* Nb4CoNi (I422): DFT-r2SCAN cell volume (Z = 2) 185.8 Å³
* EuCo2Si2 (I4/mmm): PET-OMat-S (machine-learned potential) cell volume (10 atoms) 155.1 Å³
* Tl3SeCl (Cmcm): r2SCAN+rVV10 unit-cell volume 645.8 Å³, number of formula units Z 4
* HfZrSe4 (P-4m2): SCAN cell volume 142.2 Å³, number of formula units Z 1, volume per atom 23.70 Å³
* Rh2Si (Pnma): DFT-r2SCAN unit-cell volume (12 atoms) 157.6 Å³
* ScIr2Al (Fm-3m): MS2 unit cell volume 237.0 Å³, number of atoms in the cell 16, volume per atom 14.81 Å³
* Sn4As3 (R-3m): DFT-r2SCAN unit-cell volume (hexagonal axes, Z = 3) 533.4 Å³
* NbB4 (Immm): optB88-vdW conventional cell volume 91.74 Å³, number of formula units Z 2, volume per atom 9.174 Å³
* tin disulfide (P6_222): DFT-PBEsol unit cell volume 318.8 Å³, number of atoms in the cell 9, volume per atom 35.42 Å³
* ZrTiMnPd (P4mm): DFT-PBEsol (remark: doubtful: it relaxed to a cell whose proportions differ from the given one's by over 8%) volume of the conventional unit cell 61.21 Å³, number of formula units Z 1
* Cs2Rb3KTa2O8 (R3): DFT-r2SCAN conventional cell volume (hexagonal axes) 3433 Å³, number of formula units Z 9
* RbFe2SnBr8 (P1): r2SCAN+U+rVV10 unit-cell volume (12 atoms) 402.7 Å³
* CaGeP2 (C2/c): DFT-r2SCAN volume of the unit cell 1438 Å³, number of atoms in the cell 64
* Fe5Al6 (I4/mmm): DFT-r2SCAN cell volume (Z = 2) 271.3 Å³
* rutile osmium dioxide: revPBE volume of the unit cell 66.06 Å³, number of formula units Z 2
* CaLaPt4 (F-43m): DFT-r2SCAN unit cell volume (24 atoms) 463.7 Å³, volume per atom 19.32 Å³